Within r²SCAN shifted to the HSE06 gap with spin–orbit coupling, CaTlKCl4 [I4mm, tetragonal] is found to have an onset of direct absorption at 1 per μm of 5.01 eV, a calculated onset above band gap of 0.01 eV, an onset of direct absorption at 10 per μm of 5.11 eV, a direct absorption at 589 nm of 0.00 per μm and an efficiency of an ideal solar cell 0.5 μm thick by direct absorption of 0.0 %.